First-principles data

r²SCAN run on scandium hafnium carbide Sc5HfC4 (space group C2/m) finished: energy above hull (E_hull) = 20 meV per atom, atomization energy per atom = 6.38 eV per atom, density of states at the Fermi level = 0.19 per eV per atom, bare electronic specific heat coefficient γ = 4.5 mJ/(mol K²), density = 4.82 g/cm^3, SOC-corrected formation energy = -0.682 eV per atom
PBEsol+DMFT run on iron lead germanide Fe5Pb2Ge (space group I4/mmm) finished: electronic specific heat coefficient Cel/T = 93.52 mJ/(mol K²)
r²SCAN run on Rh-Ag-Sn compound Rh2AgSn2 (space group P4/mbm) finished: energy above hull (E_hull) = 67 meV per atom, atomization energy per atom = 4.38 eV per atom, density of states at the Fermi level = 0.32 per eV per atom, bare electronic specific heat coefficient γ = 3.80 mJ/(mol K²), density = 10.37 g/cm^3, SOC-corrected formation energy = -0.318 eV per atom
r²SCAN run on Mn4RhS8 (space group C2/m) finished: heat capacity at constant volume (50 K) = 51 J/(mol K), heat capacity at constant volume (100 K) = 150 J/(mol K), heat capacity at constant volume (200 K) = 256 J/(mol K), heat capacity at constant volume (298 K) = 290 J/(mol K), heat capacity at constant volume (600 K) = 315 J/(mol K), heat capacity at constant volume (1000 K) = 321 J/(mol K)
r²SCAN run on Y12Cu5In (space group Immm) finished: energy above hull (E_hull) = 10 meV per atom, atomization energy per atom = 4.18 eV per atom, density of states at the Fermi level = 0.76 per eV per atom, bare electronic specific heat coefficient γ = 32.2 mJ/(mol K²), density = 5.32 g/cm^3
PBEsol+DMFT run on alpha-titanium (Ti) (space group P63/mmc) finished: electronic specific heat coefficient Cel/T = 2.667 mJ/(mol K²); vs expt.: Sommerfeld coefficient 3.5 mJ/(mol K²) (hex)
PBEsol+DMFT run on SrRhGa (space group P4/nmm), +1.5% biaxial strain in the (001) plane, other dimensions held finished: electronic specific heat coefficient Cel/T = 1.902 mJ/(mol K²)
r2SCAN, quasi-harmonic to first order, at constant pressure, with the electrons' part, if any run on strontium vanadium oxide Sr2VO4 (space group I4/mmm) finished: Cp(300 K) from r2SCAN = 149.8 J/(mol K)
r2SCAN+U run on aluminum vanadium tungsten oxide AlVW2O8 (space group P2/c) finished: phonon entropy at 50 K = 8 J/(mol K), phonon entropy at 100 K = 36 J/(mol K), phonon entropy at 200 K = 114 J/(mol K), phonon entropy at 298 K = 188 J/(mol K), phonon entropy at 600 K = 362 J/(mol K), phonon entropy at 1000 K = 506 J/(mol K)
r2SCAN+rVV10 run on amorphous B2O3-SiO2-Al2O3-ZnO (28.6 mol% B2O3, 9.5 mol% ZnO and 7.5 mol% Al2O3, balance SiO2) (remark: a learned potential made the glass) finished: phonon contribution to the entropy at 300 K = 1.73 k_B per atom, vibrational zero-point energy = 111 meV per atom
r²SCAN run on La2MgGa (space group P4/mmm) finished: energy above hull (E_hull) = 53 meV per atom, atomization energy per atom = 3.48 eV per atom, density of states at the Fermi level = 0.80 per eV per atom, bare electronic specific heat coefficient γ = 7.56 mJ/(mol K²), density = 5.30 g/cm^3
PBEsol+DMFT run on barium nickel phosphide Ba4NiP (space group P2/m) finished: electronic specific heat coefficient Cel/T = 8.760 mJ/(mol K²)
r²SCAN run on CuV(PO4)2 (space group P21/m) finished: phonon entropy at 50 K = 10 J/(mol K), phonon entropy at 100 K = 41 J/(mol K), phonon entropy at 200 K = 115 J/(mol K), phonon entropy at 298 K = 182 J/(mol K), phonon entropy at 600 K = 343 J/(mol K), phonon entropy at 1000 K = 482 J/(mol K)
r²SCAN run on calcium iron rhodium germanide CaFeRhGe2 (space group I-4m2) finished: energy above hull (E_hull) = 53 meV per atom, atomization energy per atom = 4.55 eV per atom, density of states at the Fermi level = 0.37 per eV per atom, bare electronic specific heat coefficient γ = 4.30 mJ/(mol K²), density = 6.53 g/cm^3
r²SCAN run on manganese nickel carbide Mn22NiC6 (space group Fm-3m) finished: energy above hull (E_hull) = 76 meV per atom, atomization energy per atom = 4.20 eV per atom, density of states at the Fermi level = 0.52 per eV per atom, bare electronic specific heat coefficient γ = 35.4 mJ/(mol K²), density = 7.27 g/cm^3
PBEsol+DMFT run on B2 RuAl (space group Pm-3m), -3% uniaxial strain along [111] finished: electronic specific heat coefficient Cel/T = 4.380 mJ/(mol K²)
PBEsol+DMFT run on iron cobalt telluride FeCoTe4 (space group P2/m) finished: electronic specific heat coefficient Cel/T = 39.420 mJ/(mol K²)
r²SCAN run on magnesium cobalt phosphide Mg2Co2P (space group P4/mbm) finished: energy above hull (E_hull) = 208 meV per atom, atomization energy per atom = 3.46 eV per atom, density of states at the Fermi level = 0.25 per eV per atom, bare electronic specific heat coefficient γ = 2.90 mJ/(mol K²), density = 4.71 g/cm^3
r²SCAN run on AgO (space group P21/c) finished: phonon entropy at 50 K = 8.2 J/(mol K), phonon entropy at 100 K = 20.6 J/(mol K), phonon entropy at 200 K = 40.4 J/(mol K), phonon entropy at 298 K = 56.0 J/(mol K), phonon entropy at 600 K = 87.4 J/(mol K), phonon entropy at 1000 K = 112.2 J/(mol K); vs expt.: standard entropy 28 cal/(mol K) for Ag2O2 (298 K)
PBEsol+DMFT run on Ru-Co compound Ru7Co (space group Fm-3m) finished: electronic specific heat coefficient Cel/T = 24.936 mJ/(mol K²)
PET-OMat, harmonic, on a structure that the potential relaxed and DFT didn't run on V-Fe-Zn compound V3Fe5Zn2 (space group P4/nmm) finished: MLIP ratio of the top to the bottom of the first phonon gap (1 if gapless) = 1, zero-point energy from a machine-learned potential = 34.6 meV per atom, MLIP vibrational entropy S_vib at 298 K = 304 J/(mol K)
PBEsol+DMFT run on Li-Zr-Ni-In compound LiZrNiIn (space group P4/nmm) finished: electronic specific heat coefficient Cel/T = 5.016 mJ/(mol K²)
r²SCAN run on rhodium zinc silicide Rh5Zn4Si (space group P4/mmm) finished: energy above hull (E_hull) = 49 meV per atom, atomization energy per atom = 4.35 eV per atom, density of states at the Fermi level = 0.31 per eV per atom, bare electronic specific heat coefficient γ = 7.2 mJ/(mol K²), density = 10.18 g/cm^3
r²SCAN run on silver fluoride Ag3F2 (space group I4/mmm) finished: energy above hull (E_hull) = 34 meV per atom, atomization energy per atom = 3.02 eV per atom, density of states at the Fermi level = 0.09 per eV per atom, bare electronic specific heat coefficient γ = 1.05 mJ/(mol K²), density = 8.59 g/cm^3